First-principles data

compound & symmetry & experiment & theory & remark & theoretical band-gap energy [eV] \\
\hline
AlO$_{2}$SY & P4mm & - & WC & - & 3.3 \\
CuO$_{7}$P$_{2}$Ra & P-1 & - & r2SCAN+U & - & 2.6 \\
Fe$_{3}$O$_{13}$P$_{3}$Pb & P2$_{1}$/m & - & HSE06 & - & 3.1 \\
PMCA CZTSe & - & Cu2ZnSnSe4 (I-4): band gap 1.0 eV (direct) & HSE06 & doubtful & 0.5 \\
SrFe$_{2}$(PO$_{4}$)$_{2}$·2H$_{2}$O & C2/m & - & HSE06 & - & 4.1 \\
Ba$_{2}$S$_{2}$Se$_{2}$Sn & P2$_{1}$/m & - & r2SCAN & - & 2.2 \\
ClK$_{6}$O$_{5}$P & F-43m & - & HSE06 & - & 3.3 \\
Mg$_{2}$O$_{4}$SnZn & Pmm2 & - & r2SCAN+rVV10 & - & 1.2 \\